{"formula": "AuNi2La2", "sg": "Cmmm, #65", "xc": "r2SCAN+rVV10", "electronic DOS in a window of about ±0.4 eV centered on the Fermi energy [states/eV per atom]": 0.740}
{"formula": "PbNi9Fe2", "sg": "P4/mmm, #123", "xc": "DFT (r2SCAN)", "electronic DOS in a window of about ±0.4 eV centered on the Fermi energy [states/eV per atom]": 0.567, "spin polarisation in the vicinity of the Fermi level [%]": -50.04, "max. atomic spin moment ms [μ_B]": 3.213, "mL (most magnetic element) [μ_B]": 0.036}
{"formula": "NiSn", "sg": "P63/mmc", "xc": "DFT (r2SCAN)", "electronic DOS in a window of about ±0.4 eV centered on the Fermi energy [states/eV per atom]": 0.489, "ω_max(Γ) of the simulation cell [cm-1]": 259.0}
{"formula": "InAlPt", "sg": "P4/nmm, #129", "case": "periodic 1/1 multilayer", "xc": "hybrid DFT (HSE06)", "electronic DOS in a window of about ±0.4 eV centered on the Fermi energy [states/eV per atom]": 0.331}